Simulation summary

Within r²SCAN+D4, zinc cyanamide (C2/c) is found to have a unit cell volume of 199.5 Å³ and a number of formula units Z of 4.

Ag (Fm-3m) was studied in DFT-PBE, where its unit cell volume equals 71.28 Å³ and its number of atoms in the cell equals 4.

AgZn2InS4 (I-42m) was studied in hybrid DFT (HSE06), where its unit cell volume (Z = 2) equals 355.5 Å³.

Within DFT (r2SCAN), LaSc2AlN4 (P2/m) is found to have a unit cell volume of 102.2 Å³, a number of atoms in the cell of 8 and a volume per atom of 12.78 Å³.